First-principles data

Compound & Space group & Method & Result \\
\hline
Dy$_6$MoO$_{12}$ & #148 & HSE06 hybrid DFT & unit cell volume (hexagonal axes) 763.8 Å³; number of atoms in the cell 57; volume per atom 13.40 Å³ \\
antiperovskite Sc$_3$InC & #221 & DFT (PBE) & cell volume 94.61 Å³; number of atoms in the cell 5; volume per atom 18.92 Å³ \\
In$_4$NSb$_3$ & #25 & r²SCAN+D3(BJ)-ATM+SOC & unit cell volume (Z = 1) 229.5 Å³; volume per atom 28.69 Å³ \\
InAsP$_2$Se$_6$ & #4 & DFT (PBEsol) & unit cell volume (Z = 2) 500.2 Å³; volume per atom 25.01 Å³ \\